Simulation summary

| Formula | Space group | Method | Remark | Relative energy E<sub>rel</sub> (reference: Imm2 ordering) [meV per atom] |
|---|---|---|---|---|
| BiKMg<sub>2</sub>RbSb | Pmm2 | rMS-RPBEl | doubtful: it includes the strain energy of another functional's geometry | -0.534 |